* Au3 F1 Se1 (space group R3m): r²SCAN+rVV10 ΔHf -0.22 eV per atom
* C₁₂H₆O₄S₄ (space group P2₁/c): r²SCAN+rVV10 ΔHf -0.09 eV per atom
* K4Pu3TiTe8 (space group R-3m): r²SCAN+rVV10 ΔHf -1.34 eV per atom
* Ga1 In3 S2 Se1 Te1 (space group Pm): optB88-vdW ΔHf -0.53 eV per atom
* Al2 S1 Se1 (space group R3m): PET-OMat-S+D3(BJ) (machine-learned potential) ΔHf -0.77 eV per atom
* K4MgNp3O12 (space group Im-3m): r²SCAN+U ΔHf -2.77 eV per atom
* Ag1 Co2 Sc2 Zn5 (space group P4/mbm): r2SCAN ΔHf -0.18 eV per atom
* Cu2 Hg1 Se1 Si1 Te3 (space group Cm): r²SCAN+rVV10 ΔHf -0.17 eV per atom
* Ca4 N8 Pu1 Th3 (space group R3̄m): r2SCAN ΔHf -1.57 eV per atom
* C18 Mn13 Tm10 (space group I4̄3m): r2SCAN ΔHf -0.40 eV per atom
* Al1 F6 Sc1 (space group Fm3̄m): r²SCAN+D3(BJ) ΔHf -4.07 eV per atom
* In1 Ru4 Ti1 (space group F4̄3m): HSE06 ΔHf 0.02 eV per atom
* Li1 N2 V1 (space group Pna2₁): r2SCAN ΔHf -1.02 eV per atom
* Hf1 S3 Te1 Zr1 (space group P3m1): optB86b-vdW (remark: doubtful: it includes the strain energy of another functional's geometry) ΔHf -1.51 eV per atom
* Cr1 Sn4 Ti2 (space group Cccm): r2SCAN ΔHf -0.12 eV per atom
* Mg14MnBi (space group P-6m2): r2SCAN ΔHf 0.01 eV per atom
* Ag2 Mg5 Pd1 (space group Pbam): r2SCAN ΔHf -0.29 eV per atom
* K2BaBi3MnFe5O15 (space group Pmmn): r2SCAN ΔHf -1.73 eV per atom
* Y3Cu4Ge4 (space group Immm): PBEsol ΔHf -0.70 eV per atom
* CrFePt6 (space group P4/mmm): PET-OMat-S (machine-learned potential) ΔHf -0.23 eV per atom
* thorium molybdate (space group P4/nnc): r2SCAN ΔHf -2.71 eV per atom [lab value: ThMo2O8 (phase not stated): formation enthalpy = -2742.2 kJ/mol (298.15 K, solution calorimetry)]
* Ca1 O6 U2 (space group Immm): r²SCAN+U ΔHf -3.54 eV per atom
* Al1 Ir1 V6 (space group Amm2): r2SCAN ΔHf -0.34 eV per atom
* Br1 I2 K7 O2 (space group I4/mmm): r²SCAN+rVV10 ΔHf -1.53 eV per atom
* Cl6 Li1 Mn1 Tl2 (space group P3̄m1): r²SCAN+U+rVV10 ΔHf -1.40 eV per atom
* C₃₀H₃₀N₂O₁₆Y₂ (space group P1̄): r²SCAN+rVV10 ΔHf -0.66 eV per atom
* Al2 Ba1 Zn2 (space group I4/mmm): r2SCAN ΔHf -0.23 eV per atom
* Ba3Fe3O6(AsO4) (space group P213): r²SCAN+U ΔHf -2.20 eV per atom
* CoReO4 (space group Cmmm): r²SCAN+U ΔHf -1.64 eV per atom
* Pb1 Pt3 Si2 Ti3 (space group Imm2): PET-OMat-S (machine-learned potential) ΔHf -0.79 eV per atom
* Br6 K1 Na2 Y1 (space group R3): LDA (remark: doubtful: it includes the strain energy of another functional's geometry) ΔHf -1.97 eV per atom
* Ce3 In1 Rb3 S8 (space group R3̄m): r²SCAN+rVV10 ΔHf -1.81 eV per atom